First-principles data

TiCuBe$_2$ (space group P4/mmm, #123) was studied in r2SCAN+rVV10, where its volume of the conventional unit cell equals 44.28 Å³ and its number of atoms in the cell equals 4.
Within DFT (LDA), Cu$_2$CdSiSe$_2$Te$_2$ (space group C2, #5) is found to have a volume of the conventional unit cell (Z = 2) of 382.7 Å³ and a volume per atom of 23.92 Å³.